DFT results

O1-nickel dioxide, H_{i}, in equilibrium with the host's decomposition products
functional: r2SCAN+rVV10 with HSE06 band edges
remark: further charges may be stable
formation energy at the VBM for charge state +1: -1.29 eV
formation energy at the VBM for charge state 0: 0.80 eV